DFT results

rhombohedral Y₅Zr₃N₈ (No. 166) was studied in r2SCAN, where its compression modulus equals 204 GPa.
Within r2SCAN+rVV10, C40H24CuN6O6 (P-1) is found to have an EFG Vzz (Cu) of -7.63 ×10²¹ V/m², a copper electric field gradient (EFG) asymmetry parameter of 0.10, a magnitude of the Cu quadrupole coupling constant of 40.6 MHz and a highest nuclear quadrupole resonance frequency of copper of 20.3 MHz.
Within r2SCAN, hexagonal Hf (No. 194) is found to have a dω/dP of the highest-frequency phonon of 1.2 cm-1/GPa, a Grüneisen parameter of the highest-frequency mode of 1.20, a minimum phonon Gruneisen parameter with a low-frequency cutoff of 50 cm-1 of -0.2 and a bulk modulus of 110 GPa. Measurements on Hf (hexagonal, P63/mmc) find a bulk modulus of 110 GPa.
monoclinic BeCdSe₂ (No. 8) (ε_biax = -0.75% in the (010) plane) was studied in HSE06, where its calculated smallest direct gap equals 2.567 eV.
Within r2SCAN+rVV10, monoclinic Li₂LaPuSe₄ (No. 10) is found to have a selenium 4p occupation number per atom of 4.7 and a centroid of the occupied Se 4p PDOS (E_VBM = 0) of -2.39 eV.
monoclinic Ca₂Pt₂Zn₃Ga (No. 8) was studied in r2SCAN, where its maximum ρλ over the transport axes equals 42.1 ×10⁻¹⁶ Ω m².
An Al-on-Ge substitution in orthorhombic Ba₂GeS₄ (No. 62) (in the growth limit that most favours this defect) was studied in r2SCAN+rVV10 with HSE06 band edges (remark: The perfect crystal gains by a distortion that a defect or a carrier set off in another calculation, so it is probably unstable at 0 K, and these numbers are for the undistorted form), where its formation energy (EF = Eg/2) equals -0.14 eV.
Within r2SCAN, monoclinic Ta₂Ni₃Pt₄ (No. 12) is found to have an average Bader charge of Ta of 1.67 e, an average Bader charge of Ni of -0.04 e and an average Bader charge of Pt of -0.81 e.
Within MACE-MPA-0 (machine-learned potential), monoclinic ordered WGe₀.₅Si₁.₅ (No. 5) is found to have a G_VRH of 149.6 GPa, a Hill-averaged Young's modulus of 383.1 GPa, an isotropic Poisson ratio (VRH) of 0.281, a polycrystalline longitudinal sound velocity of 6.830 km/s, a vt (polycrystal) of 3.772 km/s and a θD from the mean sound velocity of 521.6 K.
Within PBEsol, MnCoPd2Ni2 (P2/m) (+1.5% uniaxial strain along [010]) is found to have a total magnetic moment per atom of 1.17 μB per atom.
Within r2SCAN+rVV10, monoclinic Tl₂SrBr₄ (No. 12) is found to have an average Bader volume of Tl of 31.2 Å^3, an average Bader volume of Sr of 19.2 Å^3 and an average Bader volume of Br of 38.7 Å^3.
Within PBEsol, LaBiO3 (P21/c) is found to have an a-axis lattice constant of 6.964 Å, a b lattice parameter of 6.327 Å, a unit-cell edge length c of 7.711 Å, a ρ_calc of 7.838 g/cm³, a mean nearest-neighbour distance of 2.247 Å and a ∠(a, c) of the conventional cell of 99.08 °.
trigonal Fr₃LaNb₂O₈ (No. 164) was studied in r2SCAN, where its EFG Vzz (La) equals -0.132 ×10²¹ V/m², its lanthanum electric field gradient (EFG) asymmetry parameter equals 0.00, its magnitude of the La quadrupole coupling constant equals 0.655 MHz, its highest nuclear quadrupole resonance frequency of lanthanum equals 0.140 MHz, its EFG Vzz (Nb) equals 0.30 ×10²¹ V/m² and its niobium electric field gradient (EFG) asymmetry parameter equals 0.00.
Within HSE06, orthorhombic perovskite LaScO₃ (wavelength: 589) is found to have a n(589 nm, HSE06) of 2.05 and a HSE06 birefringence at 589 nm of 0.034.
Within rVV10, triclinic Sb₂SnSe₅ (No. 1) is found to have a lowest zone-center optical phonon frequency (negative if imaginary) of 33.38 cm⁻¹.
rhombohedral Ba₆Re₂ON₆ (No. 148) (T = 300 K) was studied in r2SCAN, where its wavenumber below which modes carry 50% of the heat in a polycrystal with 100 nm grains equals 42 cm⁻¹ and its wavenumber below which modes carry 90% of the heat in a polycrystal with 100 nm grains equals 96 cm⁻¹.
Within HSE06, a missing Nb atom in CNAS (Ca₃Al₃NbSi₂O₁₄) is found to have a (1−/2−) CTL above the VBM of 2.81 eV, a (1−/2−) CTL below the CBM of 2.78 eV, a (2−/4−) CTL above the VBM of 2.91 eV, a (2−/4−) CTL below the CBM of 2.69 eV, a (4−/5−) CTL above the VBM of 3.22 eV and a (4−/5−) CTL below the CBM of 2.38 eV.
Within r2SCAN+rVV10, MgHg2CdTe4 (I-42m) is found to have an EFG Vzz (Mg) of 0.066 ×10²¹ V/m², a magnesium electric field gradient (EFG) asymmetry parameter of 0.00, a magnitude of the Mg quadrupole coupling constant of 0.315 MHz, a highest nuclear quadrupole resonance frequency of magnesium of 0.095 MHz, an EFG Vzz (Cd) of 0.80 ×10²¹ V/m² and a cadmium electric field gradient (EFG) asymmetry parameter of 0.00.
cubic Cs₂PbBr₆ (No. 225) was studied in PBEsol, where its lowest zone-center optical phonon frequency (negative if imaginary) equals 24.34 cm⁻¹.
Within r2SCAN, tetragonal TbOs₂Si₂ (No. 139) is found to have an imaginary part of the interband dielectric function at 3 eV of 11 and an imaginary part of the interband dielectric function at 5 eV of 11.
rhombohedral MgCoZn₂O₆ (No. 146) (at a pressure of 5 GPa) was studied in PET-OMat-S (machine-learned potential), where its volume per atom equals 9.8 Å3/atom.
orthorhombic YGa₂Al (No. 63) was studied in r2SCAN, where its real relative permittivity (n² − k²) at 633 nm equals -2.0 and its ε2 at 633 nm equals 32.
triclinic CsVS₃ (No. 2) was studied in r2SCAN+rVV10, where its VB1–VB2 splitting in the spin channel of the VBM equals 0.26 eV.
Within r2SCAN+rVV10, tetragonal Co₅Al₂Te₃ (No. 123) is found to have a calculated band gap Eg of 0.00 eV.
The complex formed by a missing O atom and a S-on-O substitution in α-quartz SiO₂ (No. 154) was studied in HSE06, where its (0/1−) CTL above the VBM equals 7.55 eV and its (0/1−) CTL below the CBM equals 0.24 eV.
Within r2SCAN+SOC, p-type conduction in rhombohedral Sb₄Se₃ (No. 166) (remark: The undoped crystal's own electrons and holes change the coefficient by 10 μV/K or more up to 10²⁰ per cm³ at 300 K, up to 10²⁰ at 600 K and up to 10²⁰ at 900 K, and the second set's often at heavier doping and lower temperature too. Those values, of which some even have their sign reversed, hang on the overlap, and on giving electrons and holes the same relaxation time. r2SCAN can close a real gap. HSE06 gives these bands no gap) is found to have a Seebeck coefficient α for a doping density of 1e+21/cm³ at 900 K of 17 μV K⁻¹.
The complex formed by a Mg-on-Si substitution and a Ge-on-Si substitution in β-Si₃N₄ was studied in HSE06 (remark: Ge_Si–Mg_Si(-2) is lower with its parts further apart), where its defect magnetic moment μ in the q = -2 state equals 0 μ_B.
Within PET-OMat-S (machine-learned potential), hexagonal PdCu₂Sn₂ (No. 187) is found to have a lowest zone-center optical phonon frequency (negative if imaginary) of 52.02 cm⁻¹.
Within r2SCAN, crystalline Zn₃Ir on amorphous HfSiO₄ (remark: a learned potential made the glass) is found to have an electrode work function (WF) after interface cleavage of 4.405 eV and an unrelaxed work of adhesion of 0.861 J m⁻².
Within r2SCAN+rVV10, amorphous Zr87Hf13 oxide (remark: a learned potential made the glass) is found to have a volumetric mass density of 6.072 g/cm³, an E-modulus of 135.444 GPa, an average number of nearest neighbors per cation of 6.575, a mean bond length ⟨d⟩ of 2.134 Å and an energy of formation ΔEf of -3.661 eV atom⁻¹.
Within HSE06, cubic TaMnCoAl (No. 216) is found to have a high-frequency dielectric constant of 21.9, a refractive index of 4.68, a double refraction of 0.000, a sub-bandgap reflectance of 0.420 and an electronic dipole polarizability of 10.7 Å³ per formula unit.
V3O5F (Amm2) was studied in r2SCAN+U, where its fully spin-polarised energy range at the top of the valence band equals 1.70 eV and its energy separation between the spin-up and spin-down conduction band minima equals 1.07 eV.